Computed values

Calculations on FeEuOSe (P4/nmm) with r2SCAN meta-GGA yield a net magnetic moment per f.u. of 3.0 μ_B.
Calculations on Ni2GeO4 (Fd-3m) with vdW-DF2 (remark: other calculations of this phase find no net moment) yield a net magnetic moment per f.u. of 4.00 μ_B.
With HSE06 hybrid DFT, we obtain for Cu3GaTe2I2 (P-4m2) a net magnetic moment per f.u. of 0.00 μ_B.
Calculations on kesterite ZnCu2SiS4 (I-4) with r2SCANh yield a net magnetic moment per f.u. of 0.00 μ_B.
Calculations on TiCo3 (R-3m) with DFT (PBEsol) yield a net magnetic moment per f.u. of 2.69 μ_B.
Calculations on K2Mo2O7 (P-1) with r2SCAN+rVV10 yield a net magnetic moment per f.u. of 0.00 μ_B.
With r2SCAN+U, we obtain for BaCrF7 (P21/c) a net magnetic moment per f.u. of 2.00 μ_B.
With r2SCAN meta-GGA, we obtain for Ir2ScNa3O9 (P-3m1) a net magnetic moment per f.u. of 0.00 μ_B.
With r2SCAN meta-GGA, we obtain for Ir2RbGe2 (I4/mmm) a net magnetic moment per f.u. of 0.00 μ_B.
With r2SCAN meta-GGA, we obtain for NiCoRhV (Pmmm) (remark: doubtful) a net magnetic moment per f.u. of 0.84 μ_B.
With r2SCAN meta-GGA, we obtain for Nb7Ta8Ba2O32 (R3) a net magnetic moment per f.u. of 0.90 μ_B.
Calculations on SnInNi3S2 (R-3m) with r2SCAN meta-GGA (remark: the magnetic order is undecided) yield a net magnetic moment per f.u. of 0.27 μ_B.
Calculations on AlV4Te8 (F-43m) with r2SCAN meta-GGA yield a net magnetic moment per f.u. of 6.94 μ_B.
Calculations on PON (I-43m) with r2SCAN meta-GGA yield a net magnetic moment per f.u. of 0.00 μ_B.
With HSE06+D3(BJ), we obtain for CuCl3 (C2/m) (remark: not the ground state) a net magnetic moment per f.u. of 2.0 μ_B.
With r2SCAN meta-GGA, we obtain for ScAuO (Pbam) a net magnetic moment per f.u. of 0.00 μ_B.